Calculated properties

HSE06 run on PbSe0.889S0.111 (Fm-3m), random alloy finished: calculated bowing parameter b of the energy gap = 0.00 eV